Zn2LiRu (No. 225) | GGA-PBEsol (remark: without LO-TO splitting) | maximum zone-center phonon frequency (no LO-TO splitting): 410 cm^-1
Be5Te3Se2 (No. 119) | r²SCAN (remark: without LO-TO splitting) | maximum zone-center phonon frequency (no LO-TO splitting): 561 cm^-1